{"compound": "β-gallium(II) telluride", "system": "at 600 K", "method": "r2SCAN+rVV10", "median heat-carrier MFP [nm]": 57, "v_median of heat-carrying phonons [km/s]": 1.8, "median lifetime of heat-carrying phonons [ps]": 24}
{"compound": "Ba2MnTaO6", "space_group": "I4/mmm", "system": "at 600 K", "method": "r2SCAN+U", "median heat-carrier MFP [nm]": 11, "v_median of heat-carrying phonons [km/s]": 3.0, "median lifetime of heat-carrying phonons [ps]": 4.2}
{"compound": "Mn₂SnS₄", "space_group": "No. 65", "system": "at 300 K", "method": "r²SCAN", "median heat-carrier MFP [nm]": 27, "v_median of heat-carrying phonons [km/s]": 2.8, "median lifetime of heat-carrying phonons [ps]": 8.1}
{"compound": "CaSeO₃ (calcium selenite)", "space_group": "No. 62", "system": "at 600 K", "method": "r²SCAN", "median heat-carrier MFP [nm]": 8.9, "v_median of heat-carrying phonons [km/s]": 2.5, "median lifetime of heat-carrying phonons [ps]": 3.2}
{"compound": "Na₂Ca₃Br₈", "space_group": "No. 12", "system": "at 300 K", "method": "r2SCAN+rVV10", "median heat-carrier MFP [nm]": 9.5, "v_median of heat-carrying phonons [km/s]": 1.3, "median lifetime of heat-carrying phonons [ps]": 6.4}
{"compound": "Ca3GeO", "space_group": "Pnma", "system": "at 300 K", "method": "r²SCAN", "median heat-carrier MFP [nm]": 3.6, "v_median of heat-carrying phonons [km/s]": 2.2, "median lifetime of heat-carrying phonons [ps]": 1.8}
{"compound": "CuZnP₂O₇", "space_group": "No. 2", "system": "at 300 K", "method": "r²SCAN", "median heat-carrier MFP [nm]": 28, "v_median of heat-carrying phonons [km/s]": 2.9, "median lifetime of heat-carrying phonons [ps]": 8.0}
{"compound": "SrAl2P2", "space_group": "P63/mmc", "system": "at 300 K", "method": "r²SCAN", "median heat-carrier MFP [nm]": 57, "v_median of heat-carrying phonons [km/s]": 3.2, "median lifetime of heat-carrying phonons [ps]": 17}